First-principles data

CHGNet 0.3.0 (machine-learned potential) gives rhombohedral Bi1 Li1 O6 Si2 in R3 a cell volume V (hexagonal axes) of 282.7 Å³ and a number of atoms in the cell of 30.